{"compound": "Ir5CoAl4", "space_group": "P4/mmm", "system": "at 5 GPa", "method": "DFT (PBEsol)", "change in volume [%]": -1.872}
{"compound": "Heusler NbCo2Al", "system": "+1.6% biaxial (001) strain at constant perpendicular cell length", "method": "MACE-MPA-0 (machine-learned potential)", "remark": "without LO-TO splitting", "top optical phonon [cm⁻¹]": 311}
{"compound": "Na8Bi2Te", "space_group": "Immm", "method": "r2SCAN+rVV10 shifted to the HSE06 gap", "calculated onset above band gap [eV]": 0.31, "onset of direct absorption at 10 per μm [eV]": 2.02, "direct absorption at 589 nm [per μm]": 12, "efficiency of an ideal solar cell 0.5 μm thick by direct absorption [%]": 9.5}
{"compound": "Te2Se", "space_group": "P63mc", "method": "r2SCAN+rVV10", "bulk over shear modulus": 1.99, "longitudinal sound speed [km/s]": 2.78, "transverse sound speed [km/s]": 1.53, "mean sound speed [km/s]": 1.70, "Debye temperature [K]": 162, "minimum lattice thermal conductivity [W/(m K)]": 0.33}